Formula & Symmetry & Functional & Result & experimental value \\
\hline
orthorhombic CsAs₂Se₃ & #62 & r2SCAN+rVV10 & energy above hull 0.0 meV/atom; cohesive energy 3.06 eV/atom; density 4.69 g/cm³ & - \\
Hg3AsI3 & Pm & r2SCAN+rVV10 & energy above hull 36 meV/atom; cohesive energy 1.61 eV/atom; density 7.19 g/cm³; formation energy with spin-orbit coupling -0.228 eV/atom & - \\
monoclinic TlYCrBr₆ & #5 & r2SCAN+U+rVV10 & energy above hull 44 meV/atom; density 4.53 g/cm³; formation energy with spin-orbit coupling -1.432 eV/atom & - \\
tetragonal LaAgSbF & #129 & r²SCAN & energy above hull 54 meV/atom; cohesive energy 4.55 eV/atom; density 7.50 g/cm³; formation energy with spin-orbit coupling -1.989 eV/atom & - \\
trigonal CrPaOsO₆ & #163 & r2SCAN+U & energy above hull 212 meV/atom; density 9.08 g/cm³; formation energy with spin-orbit coupling -2.398 eV/atom & - \\
rhombohedral NaAg₂CrBr₆ & #146 & r2SCAN+U+rVV10 & energy above hull 48 meV/atom; density 4.92 g/cm³ & - \\
cubic K₂TeCl₆ & #225 & r2SCAN+rVV10 & energy above hull 15 meV/atom; cohesive energy 2.87 eV/atom; density 2.75 g/cm³; formation energy with spin-orbit coupling -1.501 eV/atom & K2TeCl6 (phase not stated): density 2.68 g/cm³ \\
C12H10ClNO2Ru & P-1 & r2SCAN+rVV10 & energy above hull 227 meV/atom; cohesive energy 5.17 eV/atom; density 2.09 g/cm³ & - \\